DFT results

Rh12Ag3In14 [P-3m1] by r2SCAN meta-GGA → unit cell volume 498.8 Å³, number of atoms in the cell 29
C2BiSbO6 [R3m] by r²SCAN+D3(BJ) → conventional cell volume (hexagonal axes) 393.8 Å³, number of formula units Z 3